hybrid DFT (HSE06) run on ZnLi2GeS4 (space group Pmn2_1) finished: unit cell volume (16 atoms) = 319.9 Å³
r2SCAN+rVV10 run on ZrTeSe4 (space group P2/m) finished: unit cell volume = 161.7 Å³, number of atoms in the cell = 6
r2SCAN+U run on MnNiK2Cl6 (space group P4/m) finished: unit cell volume = 235.6 Å³, number of atoms in the cell = 10, volume per atom = 23.56 Å³
DFT (PBE) run on Sr4Se3O (space group Pm-3m) finished: unit cell volume = 227.5 Å³, number of formula units Z = 1